Sr2CaRh4Sn3 (P-4m2) | DFT-r2SCAN | real dielectric function ε1(633 nm) -0.45 | imaginary part of the dielectric function at 633 nm 16
chalcopyrite ZnSnAs2 (I-42d), +1.5% biaxial strain in the (001) plane | DFT-PBEsol | energy relative to the unstrained structure 2.777 meV/atom | average of the two in-plane principal stresses (tension taken as positive) 1.250 GPa
ZnAl4O7 (C2/c), conduction-band electrons | r2SCAN with spin–orbit coupling | maximum power factor per unit relaxation time (PF/τ) at 300 K 2.7 ×10¹⁰ W/(m K² s) | maximum power factor per unit relaxation time (PF/τ) at 600 K 7.5 ×10¹⁰ W/(m K² s) | maximum power factor per unit relaxation time (PF/τ) at 900 K 14 ×10¹⁰ W/(m K² s)
NaAg2InCl6 (R3) | DFT-r2SCAN | lowest optical-branch frequency at the BZ center (negative for an imaginary mode) 39.21 1/cm
Cu2SiS3 (Fdd2), (010) surface, 11.0 Å film | DFT-HSE06 | mean nearest-neighbour distance 2.161 angstrom | film thickness t from the outermost nuclear positions 9.902 angstrom | minimum nearest-neighbour distance 2.060 angstrom
LaNi5P3 (Cmcm) | PBEsol+DMFT at 600 K with a fixed double counting | DMFT magnetic-ion character of the band-edge states (lesser of the two edge values, 0 if there is no gap or a broad band defines it) 0.00 %
Cs2Cu2HfSe4 (C222) | r2SCAN+rVV10 | shortest Cu–Se distance 2.49 angstrom | shortest Hf–Se distance 2.50 angstrom | shortest Cs–Se distance 3.66 angstrom
fcc Al(100)/orthorhombic PtO2(110) | r2SCAN+rVV10 | shortest nearest-neighbor distance across the interface 1.73 angstrom | interfacial dipole -2.95 eV
Sc6Ru5 (Immm) | DFT-r2SCAN | real dielectric function ε1(633 nm) 2.9 | imaginary part of the dielectric function at 633 nm 13
Hf2ZrS6 (C2/m), at a temperature of 300 K | r2SCAN+rVV10 | phonon frequency below which 50% of the heat is carried for a grain size of 100 nm 61 1/cm | phonon frequency below which 90% of the heat is carried for a grain size of 100 nm 142 1/cm
C12H13ClN2O4 (P2_1) | r2SCAN+rVV10 shifted to the HSE06 gap | long-wavelength refractive index 1.76 | high-frequency dielectric constant 3.11 | index of refraction n for 589 nm light 1.82 | long-wavelength refractive-index anisotropy 0.370 | birefringence (λ = 589 nm) 0.414 | Abbe number Vd 19
CaIrBi2 (P4/nmm) | r2SCAN+rVV10 | real dielectric function ε1(633 nm) -3.6 | imaginary part of the dielectric function at 633 nm 19
Ba12V4O19 (C2/m) | r2SCAN+U | EFG tensor eigenvalue Vzz for V 3.63 ×10²¹ V/m² | EFG asymmetry parameter η at the V site 0.08 | size of the V NMR quadrupolar coupling CQ 4.56 MHz | position of the highest-frequency peak in the vanadium NQR spectrum 0.976 MHz
Y2Ge2O7 (C2/m) | DFT-r2SCAN | electron effective mass m* 0.47 m0
CaMgSiO4 (Pnma) | DFT-r2SCAN | E_above_hull 45 meV/atom | cohesive energy of the solid 6.00 eV/atom | calculated density 3.28 g/cm³ [lab value: density = 3.054 g/cm³ (monticellite, calculated from unit cell, X-ray density)]
Mn2Sn3O8 (C2/m) | r2SCAN+U | conduction-band effective mass along b 0.29 m0 | electron effective mass me* at 2° from c 0.30 m0 | electron mass in a direction 2° away from the perpendicular to the b–c plane 0.36 m0
Fe8NiRh7 (Pm-3m) | DFT-r2SCAN | enthalpy of formation -0.19 eV/atom
MgGeN2 (Cm) | DFT-r2SCAN | electron effective mass m* 0.24 m0
ScInO3 (R-3) | DFT-HSE06 | calculated band gap Eg 4.88 eV
LuCu (Cmcm), (150) facet | DFT-r2SCAN | specific surface energy 1.34 J/m^2
CaGeO3 wollastonite (P-1), +2.4% biaxial strain in the (001) plane, other dimensions held | mBJ | calculated minimum direct energy gap 5.838 eV
RbTaSi3O9 (P-6c2) | DFT-r2SCAN | cohesive energy with SOC 6.43 eV/atom
Mg2AuAlTe4 (I-42m) | TASK | electron effective mass m* 0.20 m0
Sr6Ga3O (Cmc2_1) | DFT-HSE06 | maximum absolute site-projected moment within Ga spheres 0.34 μB